Simulation summary

Compound, Space group, Theory, Result
barium sodium gold fluoride BaNaAuF6, #5, SevenNet-0 (machine-learned potential), cell volume V 338.5 Å³; number of atoms in the cell 18
Hg4SSeTe2, #121, r²SCAN, conventional cell volume (16 atoms) 504.1 Å³
PtAl4Si, P4/mmm, PBEsol, volume of the conventional unit cell 104.0 Å³; number of formula units Z 1
lithium silver copper fluoride Li2AgCuF6, #14, r²SCAN+U, unit cell volume (Z = 2) 223.0 Å³
Ga2Al3PBi4, #160, HSE06, "volume of the conventional unit cell (hexagonal axes, 30 atoms) 883.7 Å³; volume per atom 29.46 Å³"
magnesium zirconium rhodium germanide Mg2ZrRh4Ge, #123, LDA, unit cell volume (Z = 1) 116.2 Å³; volume per atom 14.53 Å³
platinum germanide PtGe2, #191, PBE, unit-cell volume 52.23 Å³; number of atoms in the cell 3
wurtzite GaP, #186, SevenNet-l3i5 (machine-learned potential), unit cell volume 83.68 Å³; number of formula units Z 2
Y5CN4, #166, PBEsol, "volume of the conventional unit cell (hexagonal axes, Z = 3) 439.1 Å³"
Ti4Rh intermetallic, #166, optB86b-vdW, cell volume (hexagonal axes) 234.6 Å³; number of atoms in the cell 15; volume per atom 15.64 Å³
In3BAsSb3, R3m, PET-OMat-S (machine-learned potential), cell volume V (hexagonal axes) 721.5 Å³; number of formula units Z 3
copper hafnium phosphide CuHf2P3, #115, HSE06, unit-cell volume 98.72 Å³; number of atoms in the cell 6
K2ZnGeSe4, I-42m, r²SCAN, cell volume (Z = 2) 422.2 Å³
lithium tin arsenide LiSn2As2, #166, r²SCAN, unit cell volume (hexagonal axes) 356.6 Å³; number of atoms in the cell 15; volume per atom 23.77 Å³
1T-PtS2, P-3m1, MACE-MPA-0+D3(BJ) (machine-learned potential), cell volume V (3 atoms) 54.80 Å³
copper tantalum oxide Cu2Ta4O11, #15, r²SCAN+U, volume of the unit cell (Z = 4) 835.7 Å³
scandium molybdenum germanide ScMoGe, #139, r²SCAN, unit cell volume (Z = 4) 211.7 Å³
strontium chromium oxide SrCrO2, #38, r²SCAN, unit cell volume (Z = 6) 340.8 Å³; volume per atom 14.20 Å³
NaAgTe, Cmme, LDA, unit cell volume 339.3 Å³; number of atoms in the cell 12
hexagonal YSi2, -, r²SCAN, volume of the unit cell (Z = 1) 57.43 Å³
Zr5C2N3, #187, r²SCAN, conventional cell volume 128.2 Å³; number of formula units Z 1; volume per atom 12.82 Å³
CuAgGaAlO4, #82, PBEsol+U, conventional cell volume 192.9 Å³; number of formula units Z 2
Ba6La3Cu6Ta3O25, #47, r²SCAN, volume of the unit cell 570.6 Å³; number of atoms in the cell 43
A15 Zr3Hg, -, PET-OMAD-S (machine-learned potential), volume of the unit cell 167.8 Å³; number of formula units Z 2
C8H11N5, #2, r²SCAN+rVV10, volume of the unit cell 433.9 Å³; number of formula units Z 2; volume per atom 9.040 Å³
LiH3O2, C2/m, SevenNet-0+D3(BJ) (machine-learned potential), unit cell volume (24 atoms) 178.1 Å³
B2 NiAl, #221, LDA, volume of the unit cell 22.72 Å³; number of formula units Z 1; volume per atom 11.36 Å³
calcium zinc oxide CaZnO2, #160, MACE-MPA-0+D3(BJ) (machine-learned potential), "cell volume V (hexagonal axes, 12 atoms) 177.9 Å³"
Sc4C2SSe, #187, rVV10, conventional cell volume 129.2 Å³; number of formula units Z 1
gamma-Ge3N4, #227, PBEsol, unit cell volume (56 atoms) 561.1 Å³
lithium titanium oxide LiTiO2, #2, r²SCAN+U, cell volume V (Z = 4) 151.8 Å³
silver strontium arsenide Ag4SrAs2, #166, PBEsol, "conventional cell volume (hexagonal axes, 21 atoms) 422.2 Å³"